Simulation summary

Q: What does r2SCAN meta-GGA give for La2Pt4AgSb3 (P-4m2)?
A: The plasma frequency is 3.57 eV, the square root of the mean-square Fermi velocity is 5.34 ×10⁵ m/s, the ρ·λ is 22.3 ×10⁻¹⁶ Ω m², the smallest principal plasma frequency is 2.17 eV, the plasma frequency along the direction where it is highest is 4.10 eV and the resistivity scaling figure of merit ρλ for the best axis is 17.1 ×10⁻¹⁶ Ω m².

Task: estimate the r2SCAN meta-GGA result for intermetallic Nb2AuAl (P4/mmm, #123).
Answer: plasma frequency 5.03 eV, square root of the mean-square Fermi velocity 4.94 ×10⁵ m/s, ρ·λ 10.3 ×10⁻¹⁶ Ω m², smallest principal plasma frequency 3.70 eV, plasma frequency along the direction where it is highest 5.57 eV and resistivity scaling figure of merit ρλ for the best axis 8.45 ×10⁻¹⁶ Ω m²

Task: estimate the r2SCAN meta-GGA result for the hafnium gallium tin carbide Hf4GaSnC2 (P-6m2, #187).
Answer: plasma frequency 4.28 eV, square root of the mean-square Fermi velocity 6.96 ×10⁵ m/s, ρ·λ 18.9 ×10⁻¹⁶ Ω m², smallest principal plasma frequency 3.24 eV, plasma frequency along the direction where it is highest 4.71 eV and resistivity scaling figure of merit ρλ for the best axis 16.2 ×10⁻¹⁶ Ω m²

Q: What does r2SCAN meta-GGA give for intermetallic Y3Mg3Pd2Ga (P-62m, #189)?
A: The plasma frequency is 3.80 eV, the square root of the mean-square Fermi velocity is 4.05 ×10⁵ m/s, the ρ·λ is 15.3 ×10⁻¹⁶ Ω m², the smallest principal plasma frequency is 2.58 eV, the plasma frequency along the direction where it is highest is 5.48 eV and the resistivity scaling figure of merit ρλ for the best axis is 7.69 ×10⁻¹⁶ Ω m².

Q: What does r2SCAN meta-GGA give for Ca2IrC (P4/mmm)?
A: The plasma frequency is 4.17 eV, the square root of the mean-square Fermi velocity is 6.12 ×10⁵ m/s, the ρ·λ is 18.1 ×10⁻¹⁶ Ω m², the smallest principal plasma frequency is 2.08 eV, the plasma frequency along the direction where it is highest is 6.59 eV and the resistivity scaling figure of merit ρλ for the best axis is 7.67 ×10⁻¹⁶ Ω m².

Q: What does r2SCAN meta-GGA give for intermetallic V2MoAl (P4/mmm, #123)?
A: The plasma frequency is 2.73 eV, the square root of the mean-square Fermi velocity is 2.61 ×10⁵ m/s, the ρ·λ is 18.2 ×10⁻¹⁶ Ω m², the smallest principal plasma frequency is 1.59 eV, the plasma frequency along the direction where it is highest is 3.14 eV and the resistivity scaling figure of merit ρλ for the best axis is 14.1 ×10⁻¹⁶ Ω m².

Task: estimate the r2SCAN meta-GGA result for Ba2PtAu6Zn (C2/m).
Answer: plasma frequency 3.59 eV, square root of the mean-square Fermi velocity 5.47 ×10⁵ m/s, ρ·λ 23.3 ×10⁻¹⁶ Ω m², smallest principal plasma frequency 2.82 eV, plasma frequency along the direction where it is highest 4.12 eV and resistivity scaling figure of merit ρλ for the best axis 19.5 ×10⁻¹⁶ Ω m²

Task: estimate the r2SCAN meta-GGA result for Zr5Sb3O (P63/mcm, #193).
Answer: plasma frequency 2.41 eV, square root of the mean-square Fermi velocity 3.31 ×10⁵ m/s, ρ·λ 30.1 ×10⁻¹⁶ Ω m², smallest principal plasma frequency 1.85 eV, plasma frequency along the direction where it is highest 3.26 eV and resistivity scaling figure of merit ρλ for the best axis 16.6 ×10⁻¹⁶ Ω m²